Formula	Symmetry	Theory	Remark	Result
Ac2HgS4	I-42d	r²SCAN	-	total spin moment 0.00 μB per formula unit
Sr15Ta8MoO24N8	P1	r²SCAN	the magnetic order is undecided	magnetic moment 4.00 μB per formula unit